Calculated properties

- CdPb$_{3}$SSe$_{3}$ in P1, neutral interstitial hydrogen (H$_{i}$), simulation box of 32 atoms: LDA theoretical widest band gap in the vicinity of the Fermi level 0.597 eV, theoretical HOMO-LUMO gap 0.000 eV
- La2MoTe3O12 in Pnma: HSE06 theoretical energy gap 4.84 eV